Calculated properties

orthorhombic MgGaNO (Pca2$_{1}$, orthorhombic) was studied in HSE06, where its unit cell volume (16 atoms) equals 187.5 Å³ and its volume per atom equals 11.72 Å³.
Within HSE06+D3, triclinic SnSiAs$_{2}$S$_{2}$ (P1, triclinic) is found to have a unit cell volume (6 atoms) of 156.6 Å³ and a volume per atom of 26.09 Å³.
Ga4PAsSb2 (Amm2) was studied in HSE06, where its unit cell volume equals 401.2 Å³ and its number of atoms in the cell equals 16.
Within PBEsol, tetragonal MgZrCoIn (P4$_{2}$22, tetragonal) is found to have a unit cell volume of 280.9 Å³ and a number of formula units Z of 4.
Within PBEsol, GaAl2Sb3 (Cc) is found to have a unit cell volume of 697.9 Å³ and a number of atoms in the cell of 24.
monoclinic BiNb$_{2}$S$_{4}$ (C2/m, monoclinic) was studied in r²SCAN+rVV10, where its unit cell volume (84 atoms) equals 1837 Å³.
monoclinic KGeF$_{3}$ (P2$_{1}$/m, monoclinic) was studied in PBEsol, where its unit cell volume (10 atoms) equals 181.8 Å³.
Within r2SCAN, Ba3Sr5 (Cmmm) is found to have a unit cell volume of 970.2 Å³ and a number of formula units Z of 2.
Ba2As2O7 (C2/m) was studied in HSE06, where its unit cell volume equals 407.3 Å³, its number of atoms in the cell equals 22 and its volume per atom equals 18.51 Å³.
orthorhombic TaWRhNi$_{5}$ (Amm2, orthorhombic) was studied in r2SCAN, where its unit cell volume equals 196.0 Å³ and its number of atoms in the cell equals 16.
Within r2SCAN, hexagonal FeCoSi (P-62m, hexagonal) is found to have a unit cell volume of 102.3 Å³ and a number of atoms in the cell of 9.
Within PBEsol, antiperovskite Mn$_{3}$PdN (remark: not the ground state) is found to have a unit cell volume (5 atoms) of 57.51 Å³.
Within MACE-MPA-0 (machine-learned potential), rhombohedral BiIn$_{2}$GaO$_{6}$ (R3, rhombohedral) is found to have a unit cell volume (hexagonal axes, Z = 3) of 398.5 Å³.
monoclinic Zn$_{3}$Al$_{2}$SiO$_{8}$ (C2/m, monoclinic) was studied in r2SCAN, where its unit cell volume equals 268.8 Å³ and its number of formula units Z equals 2.
trigonal Zr$_{2}$Si$_{4}$CGe$_{5}$ (P3m1, trigonal) was studied in PET-OMat-S (machine-learned potential), where its unit cell volume (Z = 1) equals 230.7 Å³.
cubic Na$_{4}$Ca$_{4}$AsP$_{3}$ (P-43m, cubic) was studied in optB86b-vdW, where its unit cell volume equals 310.6 Å³ and its number of atoms in the cell equals 12.